Simulation summary

r²SCAN+U run on monoclinic Mn₆(PO₄)₄·H₂O [No. 9] finished: me* = 0.50 m_0